Computed values

Fr4ZnP2 (R-3m, #166) | r2SCAN+rVV10 | shortest Zn–P distance 2.20 angstrom | shortest Fr–P distance 3.56 angstrom